Simulation summary

| crystal | space group | method | remark | result | experimental value |
|---|---|---|---|---|---|
| trigonal BaNpHfO6 | P-31c, #163 | r2SCAN+U | - | ΔE_hull 88 meV atom⁻¹; D_calc 7.02 g cm⁻³ | - |
| tetragonal silver bismuth selenide (AgBiSe2) | I4_1/amd, #141 | r2SCAN+rVV10 | - | ΔE_hull 46 meV atom⁻¹; cohesive energy 3.06 eV atom⁻¹; D_calc 8.03 g cm⁻³; heat of formation with spin-orbit effects included -0.231 eV atom⁻¹ | AgBiSe2 (P-3m1): density = 7.95 g/cm³ (300 K, X-ray density), formation enthalpy = -94.1 kJ/mol (298 K, EMF) |
| RbNaTl2I4 | P2/m | r2SCAN+rVV10 | - | ΔE_hull 37 meV atom⁻¹; cohesive energy 2.68 eV atom⁻¹; D_calc 5.10 g cm⁻³; heat of formation with spin-orbit effects included -1.070 eV atom⁻¹ | - |
| trigonal RbSrYCl6 | P-31c, #163 | r2SCAN+rVV10 | - | ΔE_hull 53 meV atom⁻¹; cohesive energy 4.34 eV atom⁻¹; D_calc 2.60 g cm⁻³ | - |
| rhombohedral NaAg2SbCl6 | R3, #146 | r2SCAN+rVV10 | - | ΔE_hull 37 meV atom⁻¹; cohesive energy 2.91 eV atom⁻¹; D_calc 3.81 g cm⁻³; heat of formation with spin-orbit effects included -1.095 eV atom⁻¹ | - |
| orthorhombic BaNiCl5 | Immm, #71 | r2SCAN+U+rVV10 | - | ΔE_hull 115 meV atom⁻¹; D_calc 3.64 g cm⁻³ | - |
| rhombohedral CsTl2Sc3F12 | R-3m, #166 | r2SCAN | - | ΔE_hull 16 meV atom⁻¹; cohesive energy 5.15 eV atom⁻¹; D_calc 4.41 g cm⁻³; heat of formation with spin-orbit effects included -3.600 eV atom⁻¹ | - |
| orthorhombic barium hexafluorostannate (BaSnF6) | Cmme, #67 | r2SCAN | - | ΔE_hull 75 meV atom⁻¹; cohesive energy 4.62 eV atom⁻¹; D_calc 5.22 g cm⁻³; heat of formation with spin-orbit effects included -3.291 eV atom⁻¹ | - |
| monoclinic NaAu(NO3)4 | P2_1/c, #14 | r2SCAN | - | ΔE_hull 0.0 meV atom⁻¹; cohesive energy 3.65 eV atom⁻¹; D_calc 3.24 g cm⁻³; heat of formation with spin-orbit effects included -0.443 eV atom⁻¹ | - |
| Mg2Mn3O8 | Pmn21 | r2SCAN+U | - | ΔE_hull 0.0 meV atom⁻¹; D_calc 4.29 g cm⁻³ | - |
| orthorhombic AgTa2F11 | Ibam, #72 | r2SCAN | - | ΔE_hull 35 meV atom⁻¹; cohesive energy 5.18 eV atom⁻¹; D_calc 5.28 g cm⁻³; heat of formation with spin-orbit effects included -3.143 eV atom⁻¹ | - |
| rhombohedral Tb7MnI12 | R-3, #148 | r2SCAN+rVV10 | 4f levels left out | ΔE_hull 3 meV atom⁻¹; D_calc 6.10 g cm⁻³; net moment of the non-4f electrons 0.00 μB per formula unit | - |